Computed values

Sr2RhInN [P4/mmm] by r2SCAN => worst-axis ρ0λ 15.8 ×10⁻¹⁶ Ω m²
Ba3Ag2In4 [C2/m] by r2SCAN => worst-axis ρ0λ 43.0 ×10⁻¹⁶ Ω m²
Pd4GaSn [Pnma] by r2SCAN => worst-axis ρ0λ 18.1 ×10⁻¹⁶ Ω m²
Mg3Pt4Ga [I4/mmm] by r2SCAN => worst-axis ρ0λ 17.0 ×10⁻¹⁶ Ω m²
Nb2Mn3Ni [P63/mmc] by r2SCAN => worst-axis ρ0λ 24.9 ×10⁻¹⁶ Ω m²
Ta3VIr4 [P2/m] by r2SCAN => worst-axis ρ0λ 15.8 ×10⁻¹⁶ Ω m²
YZr2Ag [P4mm] by r2SCAN => worst-axis ρ0λ 30.1 ×10⁻¹⁶ Ω m², degree of transport spin polarisation -17 %
LaZn3Si2 [C2/m] by r2SCAN => worst-axis ρ0λ 28.1 ×10⁻¹⁶ Ω m²
Pd2RhSe2 [Ibam] by r2SCAN => worst-axis ρ0λ 24.7 ×10⁻¹⁶ Ω m²
Rb2CuAmCl6 [C2/m] by r2SCAN+rVV10 => worst-axis ρ0λ 468 ×10⁻¹⁶ Ω m²
LaScAs [P4/nmm] by r2SCAN+rVV10 => worst-axis ρ0λ 44.5 ×10⁻¹⁶ Ω m², degree of transport spin polarisation 59 %
Sr2CuZn3Sn4 [P-4m2] by r2SCAN => worst-axis ρ0λ 37.5 ×10⁻¹⁶ Ω m²
Ti4Nb3Bi [P4/mmm] by r2SCAN => worst-axis ρ0λ 23.0 ×10⁻¹⁶ Ω m²
Ta5Fe4P4 [I4/m] by r2SCAN => worst-axis ρ0λ 32.7 ×10⁻¹⁶ Ω m²
V3Cr2Au [P4/mmm] by r2SCAN => worst-axis ρ0λ 16.3 ×10⁻¹⁶ Ω m², degree of transport spin polarisation -6 %
AgAu8Ga2 [C2/m] by r2SCAN => worst-axis ρ0λ 18.6 ×10⁻¹⁶ Ω m²